DFT results

crystal  symmetry  functional  remark  B/G ratio  longitudinal sound velocity vL [km/s]  speed of sound (transverse waves) [km/s]  average sound velocity [km/s]  TD [K]  minimum lattice thermal conductivity [W m⁻¹ K⁻¹]  experiment
Fe2Y3B2N3  I4/mmm  r2SCAN meta-GGA  metallic, and in good metals electrons carry most of the heat  1.44  7.30  4.39  4.86  628  1.7  -
K2NiZr2F12·6H2O  P21/c  r2SCAN+U  -  2.55  3.92  1.99  2.23  299  0.89  -
VMo2CoP4  P-3m1  r2SCAN meta-GGA  metallic, and in good metals electrons carry most of the heat  1.43  7.44  4.48  4.95  618  1.6  -
BaSrMgIn  F-43m  r2SCAN meta-GGA  metallic, and in good metals electrons carry most of the heat  1.63  3.22  1.87  2.07  185  0.35  -
Rh5V4Mg  P4/mmm  r2SCAN meta-GGA  metallic, and in good metals electrons carry most of the heat  2.18  5.97  3.18  3.56  441  1.2  -
SnZn2S4  I-42m  r2SCAN meta-GGA  -  1.70  4.34  2.49  2.77  292  0.65  -
moganite-type aluminum phosphate  P2/c  r2SCAN meta-GGA  -  0.98  4.58  3.01  3.30  419  1.1  AlPO4 (α-quartz type, P3121): longitudinal speed of sound = 5.29 km/s (298 K, Hill average from single-crystal constants, ultrasonic pulse), transverse speed of sound = 3.55 km/s (298 K, Hill average from single-crystal constants, ultrasonic pulse), Debye temperature = 492.5 K (298 K, from elastic constants, ultrasonic pulse)
ZnPr2BaO5  I4/mcm  r2SCAN meta-GGA  -  1.88  5.56  3.10  3.45  416  1.1  -